KTl3(SeO3)2 in P-3m1
functional: DFT (r2SCAN)
ΔE_hull: 16 meV per atom
cohesive energy (E_coh): 3.51 eV atom⁻¹
density: 6.20 g/cm³
formation energy with SOC: -1.026 eV atom⁻¹

NaMn2VF8 in Cmmm
functional: r2SCAN+U
ΔE_hull: 11 meV per atom
density: 3.59 g/cm³